DFT results

## Cu-Ag compound Cu₃Ag [P4/nmm]
r2SCAN results
unit cell volume: 103.4 Å³
number of formula units Z: 2